Within DFT (r2SCAN), CoPdP [P4/nmm] is found to have an electrical resistivity at 300 K of 24.0 μΩ·cm.
Mo₂Cr₃Fe [R3̄m] (-1.5% uniaxial strain parallel to [112̄0]) was studied in hybrid DFT (HSE06), where its minimum optical phonon frequency ω_min at the Γ point (imaginary modes negative) equals 89.36 cm⁻¹.
Within hybrid DFT (HSE06), Zr₂Ti₃Ge₅O₁₅ [Pmm2] is found to have a computed minimum direct energy gap of 2.49 eV and a computed band gap with SOC of 1.97 eV.
Al₂TeSe₄ [I4/m] (at 0.5 GPa) was studied in DFT (PBEsol) (remark: without LO-TO splitting), where its highest phonon wavenumber at q = 0 (without LO–TO splitting) equals 405 cm⁻¹.
alpha-PbO2-type GeO2 [Pbcn] was studied in r2SCAN+rVV10, where its ρ_calc equals 6.38 g cm⁻³, its formation energy ΔEcp relative to the most competing phases equals 33 meV atom⁻¹ and its energy of cohesion equals 5.12 eV per atom. When GeO2 (phase not stated) is measured, the cohesive energy is 340.9 kcal/mol. When GeO2 (tetragonal, P42/mnm) is measured, the density is 6.3 g/cm³.
RbLiOsCl6 [P312] was studied in r2SCAN+rVV10, where its Li NQR frequency ν_NQR (highest line) equals 0.009 MHz, its principal EFG component Vzz at the Cl site equals 17.7 ×10²¹ V/m², its EFG asymmetry parameter η at the Cl site equals 0.22, its abs(CQ) for Cl equals 34.9 MHz and its Cl NQR frequency ν_NQR (highest line) equals 17.6 MHz.
Cs₄AuCuAs₂ [C2/m] (+1.5% [100] uniaxial strain, lateral dimensions fixed) was studied in DFT (r2SCAN) (remark: doubtful), where its mean clamped-ion dielectric constant equals 6.257 and its orientationally averaged refractive index in the long-wavelength limit equals 2.501.
Pt6GaSi [I-42m] was studied in DFT (r2SCAN), where its mean Bader basin volume V_Bader of Pt equals 16.8 Å³, its mean Bader basin volume V_Bader of Ga equals 9.9 Å³ and its mean Bader basin volume V_Bader of Si equals 8.1 Å³.